Simulation summary

Crystal, Theory, Remark, Electronic dielectric constant, ε(0)
"amorphous Si-Y-O-N (cation ratio Si:Y = 63:37, N/(N+O) = 0.32)", r2SCAN+rVV10, a learned potential made the glass, 3.50, 11.3